[r²SCAN] cubic MgTaMn₄ [F-43m]: reflectivity (450 nm) = 56 %, reflectivity (550 nm) = 62 %, reflectivity (633 nm) = 64 %, reflectivity (650 nm) = 64 %